First-principles data

Q: What does r2SCAN give for MgPt₂Ge (space group Cmcm)?
A: The unit-cell volume is 257.8 Å³ and the number of atoms in the cell is 16.

Task: estimate the r2SCAN+D4 result for B1 MgSe.
Answer: unit-cell volume (8 atoms) 162.0 Å³ and volume per atom 20.24 Å³